monoclinic RaCrTeO6 in C2, No. 5 | DFT (r2SCAN) | shortest Cr–O bond length: 1.85 Å | shortest Te–O bond length: 1.92 Å | shortest Ra–O bond length: 2.76 Å
cubic Sr2GaSbO6 in Fm-3m, No. 225 | DFT (r2SCAN) | shortest Ga–O bond length: 1.97 Å | shortest Sb–O bond length: 1.97 Å | shortest Sr–O bond length: 2.78 Å
KSbO3-type potassium bismuthate | DFT (r2SCAN) | shortest Bi–O bond length: 2.09 Å | shortest K–O bond length: 2.71 Å
tetragonal Sc4ZrZn5 in P4/mmm, No. 123 | DFT (r2SCAN) | shortest Sc–Zn bond length: 2.86 Å | shortest Zr–Zn bond length: 2.90 Å
orthorhombic CuHfSnS4 in Imma, No. 74 | DFT (r2SCAN) | shortest Cu–S bond length: 2.31 Å | shortest Hf–S bond length: 2.53 Å | shortest Sn–S bond length: 2.66 Å
PdAgZn2 in P2/m | DFT (r2SCAN) | shortest Pd–Zn bond length: 2.61 Å | shortest Ag–Zn bond length: 2.68 Å
ZrCr2Al4 in I4/mmm | DFT (r2SCAN) | nearest-neighbour spacing d(Cr–Cr): 2.55 Å | nearest-neighbour spacing d(Al–Al): 2.58 Å | shortest Zr–Al bond length: 2.84 Å
monoclinic SiSb in C2/m, No. 12 | r2SCAN+rVV10 | nearest-neighbour spacing d(Si–Si): 2.33 Å | shortest Si–Sb bond length: 2.59 Å
RbTl2UBr8 in P2/m | r2SCAN+rVV10 | shortest U–Br bond length: 2.66 Å | shortest Tl–Br bond length: 3.04 Å | shortest Rb–Br bond length: 3.47 Å
Sr4Sb2S in Cmce | r2SCAN+rVV10 | shortest Sr–S bond length: 2.80 Å | shortest Sr–Sb bond length: 3.26 Å
orthorhombic Mn6FeRu in Cmmm, No. 65 | DFT (r2SCAN) | shortest Mn–Fe bond length: 2.63 Å | nearest-neighbour spacing d(Mn–Mn): 2.64 Å | shortest Mn–Ru bond length: 2.65 Å
tetragonal SrRh2Cu4 in I4/mmm, No. 139 | DFT (r2SCAN) | nearest-neighbour spacing d(Cu–Cu): 2.48 Å | nearest-neighbour spacing d(Rh–Rh): 2.56 Å | shortest Sr–Cu bond length: 2.80 Å